First-principles data

monoclinic HfO₂, interstitial Cu atom adjacent to substitutional S on the O site (Cuᵢ–S_O) | r²SCAN (remark: S_O–Cu_i(+7) may not be converged; S_O–Cu_i(+6) may not be converged; the host may rearrange around S_O–Cu_i(+7); a level of S_O–Cu_i may be missing) | (6+/7+) CTL above the VBM: -0.09 eV
Pb2CdOsO6 (P21/c) | HSE | calculated band gap in one spin channel: 2.01 eV
BaMg₅Bi₄ (P3̄m1, #164) | r²SCAN+rVV10 | elastic stiffness C11: 66.0 GPa | elastic stiffness C12: 32.1 GPa | elastic stiffness C13: 21.2 GPa | elastic stiffness C33: 72.8 GPa | elastic stiffness C44: 17.2 GPa | elastic stiffness C14: -3.2 GPa
LuLiO₂ (P6₃/mmc, #194) | r²SCAN | ρ: 6.267 g/cc | nearest-neighbor distance averaged over all atoms: 1.887 Å | lattice parameter a: 3.379 Å | lattice parameter c: 11.47 Å | average distance from the Li site to its 2 nearest neighbors: 1.770 Å